Simulation summary

Formula; Symmetry; Functional; Result
WC-type TaC; P-6m2; DFT-PBE; "unit cell volume 23.25 Å³; number of formula units Z 1; volume per atom 11.62 Å³"
GeS2; Ibam; DFT-PBEsol; "volume of the unit cell 329.6 Å³; number of atoms in the cell 12"
La2In9Ga3; Cm; PET-OMat-S (machine-learned potential); "volume of the unit cell 733.3 Å³; number of formula units Z 2"
CdHfZn4; P6/mmm; PET-OMAD-S (machine-learned potential); "cell volume V 97.54 Å³; number of atoms in the cell 6"
Sc4InGa2AlN8; Cm; WC; "volume of the conventional unit cell 342.3 Å³; number of formula units Z 2"
Al3GaN4; Pm; PET-OMAD-S (machine-learned potential); "unit cell volume 85.58 Å³; number of formula units Z 1"
ZnS; P3m1; Stillinger-Weber (force field); cell volume V (16 atoms) 315.9 Å³
CeTeF; P4/nmm; DFT-PBEsol; cell volume V (Z = 2) 130.4 Å³